Computed values

Formula	Space group	Functional	⟨ε2^inter⟩ (800–2500 nm)
HfNb2Pd9	No. 139	r2SCAN meta-GGA	20
GeIrY	No. 62	r2SCAN meta-GGA	22
GeSc6Se3Si2	No. 12	r2SCAN meta-GGA	17
Ag3Au4Ga2	No. 12	r2SCAN meta-GGA	44
Rh3W	No. 59	r2SCAN meta-GGA	54
Ac4RhPtBr2	P2/m	r2SCAN+rVV10	16
Au4Sn4Y3	No. 71	r2SCAN meta-GGA	29
Ga2Pd3S2	No. 166	r2SCAN meta-GGA	34
AsBiC2Nb4	No. 187	r2SCAN meta-GGA	43
C2NbP2Ti3	No. 156	r2SCAN meta-GGA	30
BaMgInSn2	I-4m2	r2SCAN meta-GGA	19
Au2Pd8Ta	No. 12	r2SCAN meta-GGA	60